DFT results

r2SCAN meta-GGA gives Sr$_{4}$CaAu$_{2}$O$_{8}$ (strontium calcium gold oxide) (I4/mmm) an average net Bader charge per Sr atom of 1.58 e, an average net Bader charge per Ca atom of 1.63 e, an average net Bader charge per Au atom of 0.94 e and an average net Bader charge per O atom of -1.23 e.